Computed values

According to r²SCAN, Ca2LaRh2 [Immm] has a C44 of 12.8 GPa, a C55 of 32.8 GPa and a C66 of 16.1 GPa.

According to r²SCAN, tetragonal CdCe2N2Se2 [P42/nmc, no. 137] has a calculated band-gap energy of 1.10 eV.

According to r²SCAN, ThCr2Si2-type Ir2YbSi2 has an ε2^inter(0.5 eV) of 45, an ε2^inter(0.75 eV) of 37, an ε2^inter(1 eV) of 26, an ε2^inter(1.25 eV) of 22, an ε2^inter(1.5 eV) of 22 and an ε2^inter(2 eV) of 13.

At the r2SCAN with HSE06 band edges level, the Co2P–4H-SiC(0001) interface (remark: this method failed its lab check) shows an electron injection barrier of 1.29 eV and a hole injection barrier of 1.85 eV.

According to r2SCAN with spin–orbit coupling, tetragonal VCr2Mn intermetallic [I4/mmm, no. 139] has an orbital moment per V atom (M ∥ c) of -0.018 μB and an orbital contribution to the V magnetic moment with spins oriented along the a axis of -0.019 μB.

At the r²SCAN level, monoclinic GdSO4Cl [P21/c, no. 14] (at a temperature of 300 K) shows a median mean free path of heat-carrying phonons of 6.0 nm, a median phonon group velocity (heat-carrying modes) of 2.1 km s⁻¹ and a median phonon scattering time for heat-carrying modes of 2.3 ps.

At the HSE level, the (010) surface of TiNiCu2 [P21/m] (5.6 Å film) shows a calculated band-gap energy of 0.00 eV.

According to PBEsol+DMFT at 600 K with a fixed double counting, paramagnetic, TaVNi [Amm2] has a PM-state E_gap (DMFT) of 0.0 eV, a DMFT mass renormalization of 1.19, a DMFT electronic specific heat coefficient per formula unit of 7.5 mJ/(mol K²), a highest DMFT-calculated instantaneous local moment along the quantization axis of 1.90 μB and a largest screened local moment along one axis from paramagnetic DMFT of 0.29 μB.

According to r2SCAN+rVV10, Rb3PaU2As6 [C2/m] has an energy above the convex hull of 32 meV atom⁻¹, a crystal binding energy relative to isolated atoms of 4.18 eV/atom, a mass density of 6.32 g/cm^3 and a formation energy with SOC of -0.889 eV/atom.

According to OFR2, tetragonal barium nickel palladium phosphide (Ba2NiPd3P8) [P-4m2, no. 115] (remark: doubtful: it includes the strain energy of another functional's geometry) has an E_form of -0.71 eV/atom.

At the GGA-PBEsol level, hexagonal ZrAuCu intermetallic [P-6m2, no. 187] shows an E_form of -0.41 eV/atom.

At the rigid-ion Morse (force field) level, monoclinic lithium zinc orthosilicate (Li2ZnSiO4) [C2/m, no. 12] shows a lowest optical phonon frequency at Γ (imaginary shown as negative) of 91.77 1/cm.

At the r²SCAN level, Ba2Pt4In3Ge [P-4m2] shows a reflectivity for light of wavelength 450 nm of 45 %, a reflectivity for light of wavelength 550 nm of 61 %, a reflectivity for light of wavelength 633 nm of 65 % and a reflectivity for light of wavelength 650 nm of 65 %.

At the r²SCAN level, monoclinic palladium difluoride (PdF2) [P21/c, no. 14] shows a Pd–F nearest-neighbor distance of 1.98 Å.

At the r²SCAN level, LaH2 on 6H-SiC(000-1) shows a γ_int of 1.64 J/m^2.

At the r²SCAN level, trigonal MgAg2ZnIn intermetallic [P3m1, no. 156] shows an ε2^inter(3 eV) of 13 and an ε2^inter(5 eV) of 2.7.

At the r2SCAN-L level, monoclinic scandium tantalum carbide (Sc2TaC2) [C2/c, no. 15] (remark: doubtful: it includes the strain energy of another functional's geometry) shows an E_form of -0.74 eV/atom.

According to rev-vdW-DF2, helvite (Mn4Be3Si3O12S) (remark: in its own antiferromagnetic order) has a magnetization M of 0.00 μB/atom.

At the r2SCAN with HSE06's opening level, a-SiO2/largely crystalline HfO2 with a mixed AlO_x–YO_x layer (50% Al, 50% Y) (remark: a learned potential made the glass) shows a calculated slab band-gap energy of 5.025 eV.

According to HISS, the monoclinic Zr8C3N2 (110) surface [C2/m, no. 12] (11.1 Å thick layer) has a calculated band-gap energy of 0.00 eV.

At the r2SCAN with spin–orbit coupling level, orthorhombic rubidium thallium iodide (RbTl4I5) [Immm, no. 71] shows a SOC-induced valence-band spin splitting of 0.00 meV, a linear spin-splitting coefficient for holes of 0.00 eV Å, a spin splitting ΔCB of 0.00 meV and a coefficient α of the linear-in-k spin splitting in the conduction band of 0.00 eV Å.

At the r²SCAN level, Ti6RhPt5 [C2/m] shows a C11 of 372 GPa, a C12 of 102 GPa, a C13 of 154 GPa, a C22 of 382 GPa, a C23 of 131 GPa and a C33 of 359 GPa.

According to r²SCAN, trigonal strontium palladium iridium oxide (SrPdIrO6) [P-31c, no. 163] (at a temperature of 600 K) has a frequency at 50% cumulative lattice thermal conductivity of 65 1/cm and a frequency at 90% cumulative lattice thermal conductivity of 165 1/cm.

At the optB88-vdW level, SrPtGe3 [I4mm] shows a lowest optical phonon frequency at Γ (imaginary shown as negative) of 81.03 1/cm.